DFT results

Formula	Symmetry	Method	Remark	Result
triclinic Ca$_3$BaSi$_{10}$O$_6$N$_{12}$	P1, No. 1	DFT (r2SCAN)	signs depend on the cell's orientation	piezoelectric stress coefficient (e31) -0.21 C/m²; piezoelectric stress coefficient (e32) 0.00 C/m²; piezoelectric stress coefficient (e33) -0.15 C/m²; piezoelectric stress coefficient (e34) -0.24 C/m²; piezoelectric stress coefficient (e35) -0.09 C/m²; piezoelectric stress coefficient (e36) -0.12 C/m²
monoclinic YLaO$_3$	C2, No. 5	DFT (r2SCAN)	signs depend on the cell's orientation	piezoelectric stress coefficient (e14) 0.03 C/m²; piezoelectric stress coefficient (e16) -0.12 C/m²; piezoelectric stress coefficient (e21) -0.15 C/m²; piezoelectric stress coefficient (e22) -0.15 C/m²; piezoelectric stress coefficient (e23) -0.09 C/m²; piezoelectric stress coefficient (e25) 0.02 C/m²
β-Li$_3$AsO$_4$	-	DFT (r2SCAN)	signs depend on the cell's orientation	piezoelectric stress coefficient (e15) 0.22 C/m²; piezoelectric stress coefficient (e24) 0.22 C/m²; piezoelectric stress coefficient (e31) 0.34 C/m²; piezoelectric stress coefficient (e32) 0.33 C/m²; piezoelectric stress coefficient (e33) -0.71 C/m²
tetragonal MnMg$_4$Te$_4$S	I$\bar{4}$, No. 82	r2SCAN+rVV10 and HSE06	signs depend on the cell's orientation	piezoelectric stress coefficient (e14) 0.12 C/m²; piezoelectric stress coefficient (e15) 0.10 C/m²; piezoelectric stress coefficient (e31) 0.10 C/m²; piezoelectric stress coefficient (e36) 0.12 C/m²